{"compound": "InF3", "space_group": "Im-3", "method": "DFT-r2SCAN", "mean Bader basin volume V_Bader of In [Å^3]": 11.1, "mean Bader basin volume V_Bader of F [Å^3]": 16.4}